First-principles data

## Sr3Ti2O7(001) with a Pt(100) overlayer, coincidence cell 2
r²SCAN+rVV10 results
remark: this method failed a lab check: work of separation
work of separation: 1.41 J m⁻²